Calculated properties

## FeAu (space group P4/mmm)
r2SCAN+SOC results
spin magnetisation: 1.21 T